Crystal  Symmetry  Functional  5p orbital population per Ba atom (occupied states)  Occupied Ba 5p band centre relative to E<sub>F</sub> [eV]  4d orbital population per Ag atom (occupied states)  Occupied Ag 4d band centre relative to E<sub>F</sub> [eV]  5s orbital population per Sn atom (occupied states)  Occupied Sn 5s band centre relative to E<sub>F</sub> [eV]
Ba2Ag4Sn3Ge  P-4m2  r2SCAN  6.0  -13.58  9.8  -4.98  1.7  -7.19